intermetallic Ag3AuZn4 (I4/mmm) | r2SCAN | Re(ε) at 633 nm -13 | optical dielectric constant (imaginary part, 633 nm) 8.9
intermetallic Y6Ru5Zn (Immm) | r2SCAN | zz component of the Zn electric-field-gradient tensor in its principal axis system 1.31 ×10²¹ V/m² | asymmetry parameter η of the Zn EFG tensor 0.14 | magnitude of the Zn quadrupole coupling constant 3.86 MHz | highest pure quadrupole resonance frequency of zinc 1.15 MHz
HfMoN2 (Pnma), dilute Cu solute | r2SCAN (remark: it replaces Hf) | solution energy referenced to the solute chemical potential at saturation 1.17 eV | solute relaxation volume -1.2 Å³ per solute atom
ReO2Br2 (I4/mmm) | r2SCAN+rVV10 | net magnetic moment μ 0.00 μB/atom
SrAg2GeS4 (Pmn21) | PBEsol | E_f -0.72 eV per atom
SrLaAuTe2Se (Cmcm), holes | HSE06 with spin–orbit coupling | maximum S²σ/τ at 300 K 4.8 ×10¹⁰ W/(m K² s) | maximum S²σ/τ at 600 K 14 ×10¹⁰ W/(m K² s) | maximum S²σ/τ at 900 K 23 ×10¹⁰ W/(m K² s)
intermetallic CrMnIr6 (P-6m2) | r2SCAN | magnitude of the Mn quadrupole coupling constant 8.49 MHz | highest pure quadrupole resonance frequency of manganese 2.44 MHz
intermetallic Nb12CuAl3 (Pmmm) | r2SCAN | average QTAIM charge of Nb 0.14 e | average QTAIM charge of Cu -0.99 e | average QTAIM charge of Al -0.23 e
COSe (R3m), at 1 GPa | r2SCAN+D3(BJ) (remark: doubtful) | average electron effective mass 1.38 mₑ
Co3Cr4(PO4)6 (P-1) | r2SCAN+DMFT at 600 K with no U on the anions, paramagnetic, at long wavelengths | n(ω→0) from DMFT 1.829
Mo3Se4S2 (P3m1) | r2SCAN | ordinary index of refraction n_o (E ⊥ c) 3.897 | n (E ∥ c) 2.366
polar lithium osmate, temp. 600 K | r2SCAN | a-axis κ_ph within one 100 nm crystallite 5.3 W/mK | lattice thermal conductivity along the b axis within a single 100 nm grain 5.3 W/mK | intragrain lattice thermal conductivity along c for a grain size of 100 nm 7.0 W/mK
intermetallic HfIr (Pmma) | PBEsol | volume per atom 17.1 A^3/atom
Rb2AgScBr6 (Fm-3m) | HSE06 | calculated energy gap 4.14 eV
calcium nickel osmium oxide Ca2NiOsO6 (P21/c) | r2SCANh | volume per atom 11.2 A^3/atom
intermetallic NbPt2Cu (Pmmm), in the WPt2Cu lattice | LDA | DOS within ~0.2 eV of E_F 0.536 states/eV per atom | ⟨v_F⟩ 5.654 10⁵ m/s
BaAs2O6 (C2/c), K on Ba's site, in the growth that favours it most | r2SCAN with HSE06 band edges (remark: further charges may be stable) | ΔE_f(q = 0) with the Fermi energy at the VBM 1.46 eV | ΔE_f(q = -1) with the Fermi energy at the VBM 2.85 eV
ScPtAlSi (Cmc21) | r2SCAN | NN Pt–Si separation 2.47 angstrom | NN Pt–Al separation 2.53 angstrom | NN Sc–Pt separation 2.76 angstrom
holmium cobalt carbide HoCoC2 (Amm2) | r2SCAN | per-axis rms displacement of Ho atoms from equilibrium at 298 K 0.064 angstrom | per-axis rms displacement of Co atoms from equilibrium at 298 K 0.062 angstrom | per-axis rms displacement of C atoms from equilibrium at 298 K 0.068 angstrom
BaAu2SnSeS3 (P1) | PBEsol | unit-cell parameter a 6.471 angstrom | lattice constant b 6.510 angstrom | c-axis length 6.512 angstrom | theoretical density 6.561 g/cm³ | average nearest-neighbor distance ⟨d_NN⟩ 2.465 angstrom
potassium lanthanum plutonium sulfide K4La3PuS8 (R-3m) | r2SCAN+rVV10 shifted to the HSE06 gap | refractive index at 589 nm (E ⊥ c) 2.19 | refractive index n in the crystallographic c direction at λ = 589 nm 2.03
C11H18O3S2 (C2) | r2SCAN+rVV10 | average electron effective mass 50.00 mₑ
Ba2YCu4O8 (Cmmm) | r2SCAN | NN Cu–O separation 1.82 angstrom | NN Y–O separation 2.40 angstrom | NN Ba–O separation 2.74 angstrom
CuSbTe2 (Pnma), at 300 K | r2SCAN+rVV10 | κ_lat 1.5 W/mK | lattice thermal conductivity κ_l in the absence of isotopic disorder 1.5 W/mK | polycrystalline lattice thermal conductivity (100 nm grain size) 1.0 W/mK | phonon thermal diffusivity 1.0 mm²/s | isochoric heat capacity per unit volume 1.41 MJ/(m³ K) | specific-heat-weighted anharmonic phonon linewidth in percent of frequency 2.7; vs measured: CuSbTe2 (phase not stated): thermal conductivity = 1.34 W/(m K)